Formula & Symmetry & Functional & Result \\
\hline
Mn2TiTe4 & Pnma & r2SCAN & unit cell volume 735.0 Å³; number of formula units Z 4 \\
AsTe5Zr4 & C2/m & r2SCAN+rVV10 & unit cell volume 546.4 Å³; number of atoms in the cell 20 \\
AlPtTa & F-43m & LDA & unit cell volume 212.6 Å³; number of formula units Z 4 \\
Bi2S3SbSc6 & C2/m & HSE06 & unit cell volume 516.0 Å³; number of atoms in the cell 24; volume per atom 21.50 Å³ \\
O6Si2Zr & C222 & rigid-ion Morse (force field) & unit cell volume 319.3 Å³; number of atoms in the cell 18 \\
As3Ga5PSb & Imm2 & MS-PBEl & unit cell volume 476.6 Å³; number of formula units Z 2 \\
ClFSn & P4/nmm & vdW-DF2 & unit cell volume 130.6 Å³; number of formula units Z 2 \\
AsInP6 & R3m & r2SCAN+rVV10 & unit cell volume (hexagonal axes, 24 atoms) 461.0 Å³ \\
BrClCuLi4N & Imm2 & optPBE-vdW & unit cell volume (16 atoms) 267.8 Å³ \\
RbCaH2F & P4/mmm & r2SCAN & unit cell volume (Z = 1) 90.07 Å³ \\
AsBePRb4 & Cm & r2SCAN & unit cell volume 1572 Å³; number of formula units Z 6 \\
GeMoSi & P3_212 & r2SCAN & unit cell volume (Z = 3) 127.4 Å³; volume per atom 14.15 Å³ \\
BiEuO6Sr2 & P2_1/c & r2SCAN & unit cell volume 304.2 Å³; number of atoms in the cell 20; volume per atom 15.21 Å³ \\
vacancy-ordered double perovskite cesium tin(IV) bromide & Fm-3m & RPBE & unit cell volume 1663 Å³; number of atoms in the cell 36; volume per atom 46.19 Å³ \\
Mo2S4Te2W & P3m1 & r2SCAN+rVV10 & unit cell volume 188.5 Å³; number of formula units Z 1; volume per atom 20.95 Å³ \\
VMoN2 & Imm2 & PET-MAD-S 1.6 (machine-learned potential) & unit cell volume 74.61 Å³; number of formula units Z 2 \\
KLaAsCl & R3m & PET-OMAD-S (machine-learned potential) & unit cell volume (hexagonal axes) 371.8 Å³; number of atoms in the cell 12 \\
CrO2Sr & P4/mmm & PET-OMat-S (machine-learned potential) & unit cell volume (4 atoms) 57.49 Å³ \\
zinc hexafluorostannate & R-3 & PBEsol & unit cell volume (hexagonal axes) 329.1 Å³; number of atoms in the cell 24 \\
Co2Pb2Y & I4/mmm & PET-OMat-S (machine-learned potential) & unit cell volume 213.4 Å³; number of atoms in the cell 10 \\
ordered Ge2.5Sn0.5N4 & Pm & PET-MAD-S 1.6 (machine-learned potential) & unit cell volume (14 atoms) 182.1 Å³ \\
Mg3Sn & Pm-3m & PBEsol & unit cell volume 87.95 Å³; number of formula units Z 1 \\
cobalt monoboride & Pnma & PBEsol & unit cell volume 60.16 Å³; number of atoms in the cell 8 \\
Bi2Pd2Sn & C2/m & r2SCAN+rVV10 & unit cell volume (20 atoms) 451.4 Å³ \\